Simulation summary

Compound	Symmetry	Theory	Remark	Total magnetic moment [μB/formula unit]
tetragonal Mo2FeB2	P4/mbm, no. 127	DFT (r2SCAN)	-	0.00
tetragonal GdRu2P2	I4/mmm, no. 139	DFT (r2SCAN)	-	0.00
tetragonal ZrRe2Si6	I4/mmm, no. 139	DFT (r2SCAN)	-	0.00
triclinic BaSrCeBiO6	P-1, no. 2	DFT (r2SCAN)	-	0.00
tetragonal ErGeS	P4/nmm, no. 129	LDA (VWN)	another spin order may be lower	2.59
monoclinic Sc6GeSe5	C2/m, no. 12	r2SCAN+rVV10	-	0.00
orthorhombic SrNb6O16	Amm2, no. 38	DFT (r2SCAN)	-	0.00
LaBiRuAlO6	R3	PBEsol+SOC	another spin order may be lower	0.96